Calculated properties

Within sX-LDA, substitutional Pb on the In site (PbIn) in NaCl-type indium arsenide (1 in every 16 substituted) is found to have a N(E) within ~0.4 eV of E_F of 0.489 states/eV per atom.
Within rev-vdW-DF2, HfNbSe4 (space group P2/m) is found to have a N(E) within ~0.4 eV of E_F of 0.472 states/eV per atom.
Within DFT (r2SCAN), HfZrCdC (space group Amm2) (1 + 1 superlattice) is found to have a N(E) within ~0.4 eV of E_F of 0.372 states/eV per atom.
hexagonal Cu3Zn (space group P63/mmc, hexagonal) was studied in DFT (PBEsol) (remark: doubtful), where its N(E) within ~0.4 eV of E_F equals 0.258 states/eV per atom.
Substitutional Sb on the Ge site (SbGe) in hexagonal ScZnGe (space group P63/mmc, hexagonal) (1 in every 12 substituted) was studied in DFT (r2SCAN), where its N(E) within ~0.4 eV of E_F equals 0.254 states/eV per atom.
Within hybrid DFT (HSE06), a neutral Nb vacancy (site 1 of 2) in Nb3CN2 (space group R32) (48-atom cell) is found to have a N(E) within ~0.4 eV of E_F of 0.292 states/eV per atom.
BaAg3Sb2 (space group C2/m) was studied in HISS, where its N(E) within ~0.4 eV of E_F equals 0.175 states/eV per atom.
Within PBEsol+D3(BJ), substitutional Ga on the Ge site (GaGe) (site 2 of 4) in orthorhombic SnGe5 (space group C2221, orthorhombic) (1 in every 20 substituted) is found to have a N(E) within ~0.4 eV of E_F of 0.156 states/eV per atom.
Within rSCAN, substitutional Mo on the W site (MoW) (site 2 of 3) in monoclinic Ta2NbW3C6 (space group Cm, monoclinic) (1 in every 6 substituted) is found to have a N(E) within ~0.4 eV of E_F of 0.498 states/eV per atom.
Pd2Al3Sn (space group Pn-3m) was studied in DFT (r2SCAN), where its N(E) within ~0.4 eV of E_F equals 0.338 states/eV per atom, its Hill shear modulus equals 40.64 GPa, its E_Hill equals 109.4 GPa, its maximum phonon frequency at Γ (simulation cell) equals 269.9 1/cm, its Poisson's ratio (Hill) equals 0.346 and its v_L (polycrystal) equals 5.270 km/s.
Within TPSS, trigonal NbW3S3Se5 (space group P3m1, trigonal) is found to have a N(E) within ~0.4 eV of E_F of 0.251 states/eV per atom.
Within r2SCAN+SOC, trigonal Ti2Pt2SSe7 (space group P3m1, trigonal) is found to have a N(E) within ~0.4 eV of E_F of 0.313 states/eV per atom.
Within DFT (r2SCAN), neutral Y on the Ir site (YIr) in tetragonal Mg3Y4Ir (space group P4/mmm, tetragonal) (32 atoms per supercell) is found to have a N(E) within ~0.4 eV of E_F of 0.857 states/eV per atom.
tetragonal YbBi2O4I (space group P4/mmm, tetragonal) was studied in hybrid DFT (HSE06), where its N(E) within ~0.4 eV of E_F equals 0.421 states/eV per atom.
rhombohedral HfZr2NbN4 (space group R-3m, rhombohedral) was studied in SG4, where its N(E) within ~0.4 eV of E_F equals 0.341 states/eV per atom.
Within optB86b-vdW, FeNi2Ga (space group Fm-3m) (spins up-up-down-down) is found to have a N(E) within ~0.4 eV of E_F of 1.062 states/eV per atom, a max. atomic spin moment m_s of 2.696 Bohr magnetons and an energy relative to the FM-initialized state of 79.86 meV per Fe atom.